Computed values

a (2 3 0)-oriented orthorhombic Rh2NiY3 surface in #62 (NM calculation) was studied in r2SCAN, where its surface formation energy equals 1.20 J m-2. Rb2Co2PtS4 in Fmmm was studied in r2SCAN, where its antiferromagnetic ordering temperature equals 22 K, its mean-field ordering temperature equals 96 K, its Curie–Weiss temperature equals -53 K, its magnon energy bandwidth equals 61 meV and its maximum magnon velocity equals 23 km s⁻¹. Fe-B-Si metallic glass (17 at.% B and 6 at.% Si, balance Fe) was studied in r2SCAN (remark: a learned potential made the glass), where its volumetric mass density equals 7.189 g/cc, its average coordination number Z equals 12.22, its average distance between bonded atoms equals 2.486 Å and its formation energy equals -0.007 eV atom⁻¹. tetragonal BiLu2O2 in #139 was studied in r2SCAN, where its mean Bader atomic volume of lutetium equals 13.8 Å³, its mean Bader atomic volume of bismuth equals 42.2 Å³ and its mean Bader atomic volume of oxygen equals 12.6 Å³.